First-principles data

A substitutional silicon impurity at the hafnium site complexed with a hafnium vacancy defect in ordered Hf0.5Zr0.5O2 in Pc (an ordered alloy) was studied in hybrid DFT (HSE06) (remark: the host may rearrange around Si_Hf–v_Hf(-1); Si_Hf–v_Hf(-4) may not be converged), where its E(−/4−) - E_VBM equals 1.82 eV and its E_CBM - E(−/4−) equals 3.76 eV.
A substitutional arsenic impurity at the tellurium site in Rb2Te3 in Pnma (site 4c at 0.38 0.25 0.17) was studied in r2SCAN+rVV10 with HSE06 band edges, where its E(+/0) - E_VBM equals 0.11 eV, its E_CBM - E(+/0) equals 1.28 eV, its E(0/−) - E_VBM equals 0.99 eV and its E_CBM - E(0/−) equals 0.39 eV.
Within hybrid DFT (HSE06), O on As's site in InGa7As8 in F-43m (site 16e at 0.13 0.13 0.13) is found to have an E(+/−) - E_VBM of 0.89 eV and an E_CBM - E(+/−) of 0.16 eV.
A substitutional lithium impurity at the calcium site in Al2Ca2Hf2O9 in Pbcn was studied in hybrid DFT (HSE06) (remark: further charges may be stable), where its E(0/−) - E_VBM equals 0.93 eV and its E_CBM - E(0/−) equals 5.91 eV.
A hydrogen interstitial defect in strontium yttrium oxide in Pnma was studied in DD-RSH-CAM, where its E(+/−) - E_VBM equals 4.64 eV and its E_CBM - E(+/−) equals 2.17 eV.
A substitutional fluorine impurity at the oxygen site in BLa3N2O3 in Pnma (site 4c at 0.47 0.25 0.11) was studied in hybrid DFT (HSE06), where its E(+/0) - E_VBM equals 2.13 eV and its E_CBM - E(+/0) equals 0.01 eV.
A substitutional magnesium impurity at the indium site complexed with a substitutional molybdenum impurity at the indium site in cubic indium oxide was studied in PBE0, where its E(2+/+) - E_VBM equals 2.34 eV.
Within hybrid DFT (HSE06), a substitutional indium impurity at the hafnium site complexed with an oxygen vacancy defect in monoclinic hafnium oxide is found to have an E(2+/+) - E_VBM of 0.22 eV, an E_CBM - E(2+/+) of 5.47 eV, an E(+/−) - E_VBM of 3.52 eV, an E_CBM - E(+/−) of 2.17 eV, an E(−/2−) - E_VBM of 5.46 eV and an E_CBM - E(−/2−) of 0.22 eV.
N vacancy in BeGeN2 in Pna21 (site 4a at 0.07 0.12 0.37) was studied in r2SCAN with HSE06 band edges (remark: further charges may be stable), where its E(+/0) - E_VBM equals 3.14 eV, its E_CBM - E(+/0) equals 1.89 eV, its E(0/−) - E_VBM equals 3.84 eV and its E_CBM - E(0/−) equals 1.19 eV.
Within r2SCAN with HSE06 band edges, a substitutional magnesium impurity at the aluminum site in AgAlGe2O6 in C2/c (remark: further charges may be stable) is found to have an E(0/−) - E_VBM of 1.51 eV and an E_CBM - E(0/−) of 1.73 eV.
Within hybrid DFT (HSE06), an oxygen vacancy defect in sodium ditellurite in C2/c (site 8f at 0.25 0.25 0.37) (remark: further charges may be stable) is found to have an E(2+/0) - E_VBM of 1.91 eV and an E_CBM - E(2+/0) of 2.18 eV.
P on Ge's site in GeSi7 in P-43m was studied in r2SCAN with HSE06 band edges, where its E(+/0) - E_VBM equals 0.94 eV and its E_CBM - E(+/0) equals 0.03 eV.
A substitutional fluorine impurity at the tellurium site in hexagonal gallium telluride in P6_3/mmc was studied in r2SCAN+rVV10 with HSE06 band edges, where its E(+/0) - E_VBM equals 0.09 eV, its E_CBM - E(+/0) equals 0.81 eV, its E(0/−) - E_VBM equals 0.17 eV and its E_CBM - E(0/−) equals 0.72 eV.
A substitutional arsenic impurity at the yttrium site in Y–O glass (40 at.% Y and 60 at.% O) (mean over sites) was studied in DFT (r2SCAN) (remark: the same calculation in HSE06 failed its lab check; a learned potential made the glass), where its E(2+/+) - E_VBM equals 1.98 eV, its E(+/0) - E_VBM equals 0.69 eV, its E(0/−) - E_VBM equals 3.13 eV and its E(2+/0) - E_VBM equals 1.33 eV.
Within r2SCAN with HSE06 band edges, S on O's site in Cu2WO4 in P-1 (site 2i at 0.13 0.66 0.6) is found to have an E(+/0) - E_VBM of 0.22 eV and an E_CBM - E(+/0) of 2.12 eV.
A substitutional phosphorus impurity at the carbon site complexed with an oxygen interstitial defect in 4H-silicon carbide was studied in DFT (r2SCAN) (remark: P_C–O_i(+1) is lower with its parts further apart), where its E(+/−) - E_VBM equals 1.48 eV.